Within r2SCAN meta-GGA, Fe2 Se4 V1 (Cm) is found to have a Fe 3d electron count per atom (filled states) of 6.3, a Fe 3d-band center vs. VBM (occupied states) of -4.07 eV, a V 3d electron count per atom (filled states) of 3.8, a V 3d-band center vs. VBM (occupied states) of -1.86 eV, a Se 4p electron count per atom (filled states) of 4.7 and a Se 4p-band center vs. VBM (occupied states) of -3.44 eV. Within r2SCAN meta-GGA, Ca3 N7 P3 (P2/c) is found to have a specific heat capacity at constant volume cV (T = 298 K) of 0.672 J/g·K. the N1 Ti1 Zr2 (001) surface (Immm) (terminated by Zr over TiN) was studied in r2SCAN meta-GGA, where its WF equals 3.21 eV. CuPt-ordered GaAlAs2 (R3m) was studied in r2SCAN meta-GGA, where its compression modulus equals 74 GPa. Within r²SCAN+rVV10, CsPtUSe3 (Cmcm) is found to have a partial DOS of Pt 5d states at EF per eV and Pt atom of 0.52, a partial DOS of U 6d states at EF per eV and U atom of 0.13, a partial DOS of U 5f states at EF per eV and U atom of 1.22 and a partial DOS of Se 4p states at EF per eV and Se atom of 0.18. Within r2SCAN meta-GGA, the Er1 Pt1 Si1 (301) surface (Pnma) is found to have a surface energy γ of 1.67 J m-2. Fe2 Ir1 Ni1 (Pmmm) was studied in r2SCAN meta-GGA, where its total magnetic moment per atom equals 0.00 μ_B/atom. Within r2SCAN meta-GGA, Sc2IrAg (Fm-3m) is found to have an interband ε2 at 3 eV of 9.1 and an interband ε2 at 5 eV of 11. LaPdSb (F-43m) was studied in DFT (PBEsol) (remark: without LO-TO splitting), where its ω_max(Γ) equals 149 cm-1. Within r2SCAN meta-GGA, Hf (P6/mmm) is found to have a Δa/a0 in percent at a ΔV/V0 of 1% of 0.34 and a linear strain along c (%) per 1% increase in volume of 0.31. Within r2SCAN meta-GGA, As1 Cd1 Pt5 (P4/mmm) is found to have a cell volume per atom of 16.4 A^3/atom. Sr on Ag's site in Ag2CdSnS4 (Pc) (site 2a at 0 0.16 0) was studied in HSE06 hybrid DFT, where its donor level (0/+) above Ev equals 1.56 eV and its donor level (0/+) below Ec equals 0.02 eV. A random alloy of Lu0.5Y0.5VO3 (Pnma) was studied in r²SCAN+U, where its average magnitude of the local V spin moment (atomic spheres) equals 1.52 Bohr magnetons. C6H18Cl4N2Pt (P2_1/c) was studied in r²SCAN+rVV10, where its E_coh (SOC) equals 3.87 eV atom⁻¹. Within r²SCAN+rVV10, Bi2 S1 Te2 (P2_1/m) is found to have a Te 5p-band center vs. VBM (occupied states) of -1.98 eV, a S 3p electron count per atom (filled states) of 4.6 and a S 3p-band center vs. VBM (occupied states) of -2.70 eV. BaPdIrO6 (P312) was studied in HSE06 hybrid DFT, where its computed electronic band gap equals 1.80 eV. Within r²SCAN+rVV10 with HSE06 band edges, a missing tellurium atom (v_Te) in sphalerite ZnTe is found to have a transition level (0/2+) above Ev of 0.85 eV and a transition level (0/2+) below Ec of 1.47 eV. Within r2SCAN meta-GGA, Bi1 Li1 S1 Se1 (R3m) is found to have a softest optical mode frequency at q = 0 (negative if unstable) of 52.58 cm-1. Ga1 La1 Pd3 (Imma) was studied in r2SCAN meta-GGA, where its cell volume per atom equals 20.1 A^3/atom. Within HSE06 hybrid DFT, Ba2 Ca2 Cl4 F1 H7 Sr2 (Pmm2) is found to have a computed minimum vertical gap between the valence and conduction bands of 2.85 eV and a bandgap calculated with spin–orbit coupling (SOC) of 2.81 eV. Mn at infinite dilution in beta-V3S was studied in r2SCAN meta-GGA (remark: it replaces S), where its heat of solution ΔH_sol at the solubility limit equals 0.62 eV and its relaxation volume ΔV_rel equals 2.9 Å³ per solute atom. Within r2SCAN meta-GGA, Sr2CuTeO6 (I4/m) is found to have a total magnetic moment per atom of 0.00 μ_B/atom. Within r²SCAN+rVV10, the F6 N1 O2 Sb1 (111) surface (Cmmm) is found to have a surface energy γ of 0.23 J m-2. Within DFT-LDA, Sb1 Te5 (P2/m) is found to have a softest optical mode frequency at q = 0 (negative if unstable) of 30.73 cm-1. C1 Hf1 Ru3 (Pm-3m) was studied in r2SCAN meta-GGA, where its cell volume per atom equals 13.4 A^3/atom. Co3 Nb1 Ru3 Ta1 (P4mm) was studied in DFT (PBEsol) (remark: doubtful: the average over energy may be far from the value at the Fermi level itself, and can even change the other way), where its density of states N(E) averaged over approximately EF ± 0.2 eV equals 1.079 states/eV per atom. Al1 La3 S6 (P3m1) was studied in DFT (PBEsol), where its cell volume per atom equals 23.6 A^3/atom. Within a dielectric-dependent hybrid+SOC, the interface of La0.5Bi0.5ScO3 with potassium tantalate, (001) orientation, at the in-plane lattice constant of PbTiO3 is found to have a VBM of La0.5Bi0.5ScO3 relative to KTaO3 of 1.141 eV, a computed band gap Eg of La0.5Bi0.5ScO3 of 3.769 eV and a computed band gap Eg of KTaO3 of 3.826 eV. Ga1 Pd3 Y4 (Pmm2) was studied in r2SCAN meta-GGA, where its real part of the relative permittivity at 633 nm equals -3.8 and its imaginary relative permittivity (2nk) at 633 nm equals 14. KSrUCl6 (P-31c) was studied in r²SCAN+U, where its K 3p electron count per atom (filled states) equals 6.0, its K 3p-band center vs. VBM (occupied states) equals -14.16 eV, its U 6d electron count per atom (filled states) equals 1.6, its U 5f electron count per atom (filled states) equals 3.2, its U 5f-band center vs. VBM (occupied states) equals -0.06 eV and its Cl 3p electron count per atom (filled states) equals 5.6. Within r²SCAN+rVV10 with HSE06 band edges, a missing bismuth atom (v_Bi) in ordered Ca3BiAs0.5P0.5 (P2_1/c) (under the most favorable growth conditions for the defect) is found to have a defect formation energy of the +3 charge state for EF at the valence band edge of 0.24 eV, a defect formation energy of the +2 charge state for EF at the valence band edge of 0.59 eV, a defect formation energy of the +1 charge state for EF at the valence band edge of 1.30 eV, a defect formation energy of the 0 charge state for EF at the valence band edge of 2.61 eV and a defect formation energy of the -1 charge state for EF at the valence band edge of 4.49 eV. Within r2SCAN meta-GGA, Ir5 Ru1 (Cmmm) is found to have a reflectivity at 450 nm of 75 %, a reflectivity at 550 nm of 74 %, a reflectivity at 633 nm of 75 % and a reflectivity at 650 nm of 75 %.